DFT results

orthorhombic Ga3P2As (space group C222) by PET-OMAD-S+D3(BJ) (machine-learned potential) → unit-cell volume (24 atoms) 487.6 Å³
rhombohedral ordered Ba0.5Ca0.5S (space group R-3m) by r²SCAN+rVV10 → unit-cell volume (hexagonal axes, 12 atoms) 329.8 Å³
orthorhombic Ca5Cr2Sb6 (space group Pbam) by GGA-PBE → unit-cell volume (Z = 2) 762.6 Å³
trigonal Cd3BeS2Se2 (space group P3m1) by GGA-PBE → unit-cell volume (Z = 1) 196.8 Å³